Computed values

With r²SCAN, we obtain for Ti4Si3As5 (space group P-42m) a unit cell volume (12 atoms) of 190.7 Å³.